DFT results

Q: What does r2SCAN meta-GGA give for LiAgMgSiSe3Te (P1)?
A: The unit cell volume (Z = 1) is 206.0 Å³ and the volume per atom is 25.75 Å³.